Computed values

## tetragonal VRu₅Ga₄ (No. 123)
r2SCAN results
energy above hull: 33 meV/atom
cohesive energy: 5.15 eV/atom
states at Fermi level: 0.58 per eV per atom
unenhanced Sommerfeld coefficient: 13.8 mJ/(mol K²)
density: 10.31 g/cm³

## trigonal WVS₃Se (No. 156), under biaxial strain of +1.5% in the (0001) plane
PBEsol+DMFT results
electronic heat capacity coefficient γ: 13.428 mJ/(mol K²)

## Ta3Fe20B6 (Fm-3m)
r2SCAN results
energy above hull: 79 meV/atom
cohesive energy: 5.50 eV/atom
states at Fermi level: 0.50 per eV per atom
unenhanced Sommerfeld coefficient: 34.5 mJ/(mol K²)
density: 9.22 g/cm³
formation energy with spin-orbit coupling: -0.183 eV/atom

## tetragonal YAgTe₂ (No. 113)
r2SCAN+rVV10 results
isochoric heat capacity (50 K): 54.4 J/(mol K)
isochoric heat capacity (100 K): 82.4 J/(mol K)
isochoric heat capacity (200 K): 94.8 J/(mol K)
isochoric heat capacity (298 K): 97.6 J/(mol K)
isochoric heat capacity (600 K): 99.2 J/(mol K)
isochoric heat capacity (1000 K): 99.6 J/(mol K)

## trigonal ScHf₃N₂ (No. 164)
r2SCAN, harmonic results
ratio of the lowest phonon gap's upper edge to its lower (1 if there is no gap) by r2SCAN: 1.36
zero-point energy by r2SCAN: 48.8 meV per atom
vibrational entropy at 298 K by r2SCAN: 157.2 J/(mol K)

## monoclinic ScMgAu₄ (No. 12)
r2SCAN results
energy above hull: 13 meV/atom
cohesive energy: 3.90 eV/atom
states at Fermi level: 0.40 per eV per atom
unenhanced Sommerfeld coefficient: 5.70 mJ/(mol K²)
density: 13.17 g/cm³
formation energy with spin-orbit coupling: -0.673 eV/atom

## hexagonal SrGaAsO (No. 186)
r2SCAN results
isochoric heat capacity (50 K): 25.2 J/(mol K)
isochoric heat capacity (100 K): 54.0 J/(mol K)
isochoric heat capacity (200 K): 79.6 J/(mol K)
isochoric heat capacity (298 K): 89.2 J/(mol K)
isochoric heat capacity (600 K): 96.8 J/(mol K)
isochoric heat capacity (1000 K): 98.8 J/(mol K)

## tetragonal HfPd₆Sb (No. 123)
r2SCAN results
energy above hull: 45 meV/atom
cohesive energy: 4.80 eV/atom
states at Fermi level: 0.47 per eV per atom
unenhanced Sommerfeld coefficient: 8.88 mJ/(mol K²)
density: 12.16 g/cm³
formation energy with spin-orbit coupling: -0.606 eV/atom

## tetragonal Ce₂RhIr₃Si₄ (No. 115)
r2SCAN results
energy above hull: 0.0 meV/atom
cohesive energy: 6.47 eV/atom
states at Fermi level: 0.67 per eV per atom
unenhanced Sommerfeld coefficient: 15.8 mJ/(mol K²)
density: 10.45 g/cm³
formation energy with spin-orbit coupling: -1.127 eV/atom

## monoclinic Sn₆SbTe₃S₂ (No. 12)
r2SCAN+rVV10 results
energy above hull: 72 meV/atom
cohesive energy: 3.35 eV/atom
states at Fermi level: 0.33 per eV per atom
unenhanced Sommerfeld coefficient: 9.2 mJ/(mol K²)
density: 6.25 g/cm³
formation energy with spin-orbit coupling: -0.236 eV/atom

## rhombohedral LaCoNi₂Ga₄ (No. 166)
r2SCAN results
energy above hull: 66 meV/atom
cohesive energy: 4.12 eV/atom
states at Fermi level: 0.48 per eV per atom
unenhanced Sommerfeld coefficient: 8.96 mJ/(mol K²)
density: 7.69 g/cm³

## triclinic BaZn₂(BO₃)₂ (No. 2)
r2SCAN results
vibrational entropy (50 K): 29 J/(mol K)
vibrational entropy (100 K): 79 J/(mol K)
vibrational entropy (200 K): 165 J/(mol K)
vibrational entropy (298 K): 232 J/(mol K)
vibrational entropy (600 K): 382 J/(mol K)
vibrational entropy (1000 K): 509 J/(mol K)